Calculated properties

Formula & Symmetry & Case & Functional & Strong optical absorption onset E$_{onset}$ at 10 μm⁻¹ [eV] & Reflectivity R(λ = 589 nm) [%] & Index of refraction at 589 nm & Extinction coefficient κ (λ = 589 nm) & Index of refraction at 193 nm & Extinction coefficient κ (λ = 193 nm) \\
\hline
La$_{4}$GeZrO$_{10}$ & Amm2, no. 38 & keeping the La$_{4}$HfZrO$_{10}$ lattice & PBEsol & 4.402 & 13.74 & 2.178 & 0.000 & 2.142 & 1.108 \\
Al$_{2}$B$_{6}$N$_{5}$P$_{3}$ & P3m1, no. 156 & under uniaxial strain of -1% in the [1-100] direction & r2SCAN0 & 5.076 & 17.81 & 2.460 & 0.000 & 3.095 & 0.520 \\
ordered Cd$_{0.25}$Zn$_{0.75}$O & R-3m, no. 166 & - & HSE06 & 3.645 & 13.71 & 2.176 & 0.001 & 2.192 & 0.688 \\